r2SCAN gives Mn6CN2 in P-31m (at 15 GPa) (remark: doubtful) a volume of 9.4 Å³ per atom.